Simulation summary

crystal  symmetry  theory  remark  result  lab value
DyK3As2S8  C2/c, no. 15  r2SCAN+rVV10  4f levels left out  energy above the convex hull 0.0 meV/atom; density 3.06 g/cm3  -
CuSiAsS  R3m, no. 160  DFT (r2SCAN)  -  energy above the convex hull 0.0 meV/atom; cohesive energy per atom 3.95 eV/atom; density 4.34 g/cm3  -
Hf2Fe2Ca3SiO12  I41/acd, no. 142  r2SCAN+U  -  energy above the convex hull 0.0 meV/atom; density 5.38 g/cm3; formation energy per atom including spin-orbit coupling -3.153 eV/atom  -
americium tantalum oxide (AmTa2O7)  C2/m, no. 12  DFT (r2SCAN)  -  energy above the convex hull 22 meV/atom; cohesive energy per atom 6.88 eV/atom; density 9.81 g/cm3; formation energy per atom including spin-orbit coupling -3.107 eV/atom  -
Sr2HgAs2  Cmc21  r2SCAN+rVV10  -  energy above the convex hull 0.0 meV/atom; cohesive energy per atom 3.22 eV/atom; density 6.15 g/cm3; formation energy per atom including spin-orbit coupling -1.087 eV/atom  -
silver copper fluoride (AgCuF4)  P21/c, no. 14  r2SCAN+U  -  energy above the convex hull 18 meV/atom; density 5.19 g/cm3  -
nickel chromium oxide (Ni3Cr2O8)  C2221, no. 20  r2SCAN+U  -  energy above the convex hull 67 meV/atom; density 4.98 g/cm3  -
potassium cadmium zinc telluride (K2CdZn2Te4)  C2/m, no. 12  r2SCAN+rVV10  -  energy above the convex hull 31 meV/atom; cohesive energy per atom 2.62 eV/atom; density 4.95 g/cm3; formation energy per atom including spin-orbit coupling -0.769 eV/atom  -
C12H16O2  P-1  r2SCAN+rVV10  -  energy above the convex hull 152 meV/atom; cohesive energy per atom 4.71 eV/atom; density 1.35 g/cm3  -
silver vanadium sulfide (Ag3VS4)  C2/c, no. 15  DFT (r2SCAN)  -  energy above the convex hull 67 meV/atom; cohesive energy per atom 3.57 eV/atom; density 4.71 g/cm3  -
Ca6N3ICl2  P-3m1, no. 164  DFT (r2SCAN)  -  energy above the convex hull 9 meV/atom; cohesive energy per atom 4.23 eV/atom; density 3.29 g/cm3; formation energy per atom including spin-orbit coupling -1.667 eV/atom  -
PbBe2(PO4)2  P21/c  DFT (r2SCAN)  -  energy above the convex hull 0.0 meV/atom; cohesive energy per atom 5.62 eV/atom; density 4.48 g/cm3; formation energy per atom including spin-orbit coupling -2.522 eV/atom  density 4.504 g/cm³ (hurlbutite type, calculated from X-ray cell, X-ray diffraction)
tungsten(V) fluoride  C2/c, no. 15  r2SCAN+U+rVV10  -  energy above the convex hull 66 meV/atom; density 5.65 g/cm3  -
GdRb2P2S7  C2, no. 5  r2SCAN+rVV10  -  energy above the convex hull 5 meV/atom; cohesive energy per atom 4.09 eV/atom; density 3.13 g/cm3  -
C11H13N5O4S  P-1, no. 2  r2SCAN+rVV10  -  energy above the convex hull 229 meV/atom; cohesive energy per atom 4.78 eV/atom; density 1.63 g/cm3  -
cesium lithium plutonium oxide (Cs2Li2PuO6)  R-3m, no. 166  DFT (r2SCAN)  -  energy above the convex hull 107 meV/atom; cohesive energy per atom 4.31 eV/atom; density 5.39 g/cm3; formation energy per atom including spin-orbit coupling -2.130 eV/atom  -
rubidium titanium oxide (Rb4TiO4)  P-1, no. 2  DFT (r2SCAN)  -  energy above the convex hull 0.0 meV/atom; cohesive energy per atom 4.33 eV/atom; density 3.91 g/cm3  -
rubidium osmium chloride (RbOsCl6)  R-3m, no. 166  r2SCAN+rVV10  -  energy above the convex hull 24 meV/atom; cohesive energy per atom 3.31 eV/atom; density 3.79 g/cm3; formation energy per atom including spin-orbit coupling -1.150 eV/atom  -
C10H14DyN3O10  P-1  r2SCAN+rVV10  4f levels left out  energy above the convex hull 430 meV/atom; density 2.19 g/cm3  -
Na3LaTi2Nb2O12  C2  DFT (r2SCAN)  -  energy above the convex hull 16 meV/atom; cohesive energy per atom 6.20 eV/atom; density 4.76 g/cm3  -
NpK2Br2Cl4  I4/mmm, no. 139  r2SCAN+U  -  energy above the convex hull 36 meV/atom; density 3.51 g/cm3  -
intermetallic Sr3Cu  Pnma, no. 62  DFT (r2SCAN)  -  energy above the convex hull 60 meV/atom; cohesive energy per atom 2.30 eV/atom; density 3.28 g/cm3  -
lithium titanium oxide (Li6Ti2O7)  P-1, no. 2  DFT (r2SCAN)  -  energy above the convex hull 0.0 meV/atom; cohesive energy per atom 5.28 eV/atom; density 3.01 g/cm3  -
Co2O7C2  C2, no. 5  r2SCAN+U  -  energy above the convex hull 152 meV/atom; density 2.31 g/cm3  -